At the HSE06+D3 level, a two-dimensional structure of Mo2SSe3 (Pmc21) (1 layer) shows an energy of cleavage of 0.3 J/m².
According to r²SCAN+D3(BJ), a two-dimensional structure of LaH2I (R-3m) (2 layers) has an energy of cleavage of 0.3 J/m².
At the r²SCAN+D3(BJ)+SOC level, a two-dimensional structure of HgB2C8N8 (P-3m1) (1 layer) shows an energy of cleavage of 0.3 J/m².
At the vdW-DF-C09 level, a two-dimensional structure of PH4I (P4/nmm) (3 layers) shows an energy of cleavage of 0.9 J/m².
At the rVV10 level, a two-dimensional structure of NbSn3S8 (P2/m) (2 layers) shows an energy of cleavage of 0.4 J/m².
According to rev-vdW-DF2, a two-dimensional structure of FePbO3 (R-3) (2 layers) (remark: doubtful) has an energy of cleavage of 0.2 J/m².
At the r²SCAN+D3(BJ) level, a two-dimensional structure of BaBi2F12 (P-1) (2 layers) shows an energy of cleavage of 0.3 J/m².
According to r²SCAN+D4, a sheet of LuSbI6 (C2) (2 layers) has an energy of cleavage of 0.1 J/m².
At the HSE06+D3 level, a two-dimensional structure of HfS2 (R-3m) (3 layers) shows an energy of cleavage of 0.2 J/m².
At the PET-OMat-S+D3(BJ) (machine-learned potential) level, a two-dimensional structure of Ga2TeSe (Pnma) (1 layer) shows an energy of cleavage of 0.3 J/m².
At the rVV10 level, a two-dimensional structure of MgSn4ZnO6 (Cm) (1 layer) shows an energy of cleavage of 0.4 J/m².
At the rVV10 level, a two-dimensional structure of Sb2Te3 (P-3m1) (2 layers) shows an energy of cleavage of 0.4 J/m².
According to rVV10, a two-dimensional structure of WO2Cl2 (Cc) (1 layer) has an energy of cleavage of 0.2 J/m².
According to LDA, a two-dimensional structure of InSbTe3 (P2/m) (2 layers) has an energy of cleavage of 0.3 J/m².
At the r²SCAN+D3(BJ) level, a two-dimensional structure of ZrOTe (P4/nmm) (1 layer) shows an energy of cleavage of 0.4 J/m².
According to optB88-vdW, a two-dimensional structure of ZrSnSe4 (Pmn21) (2 layers) has an energy of cleavage of 0.4 J/m².